At the DD-r2SCANH level, CuAu-type InGaP2 (-1% [001] uniaxial strain) shows a calculated band gap of 1.84 eV. Experimentally, unstrained InGaP2 (phase not stated) has a band gap of 1.8 eV.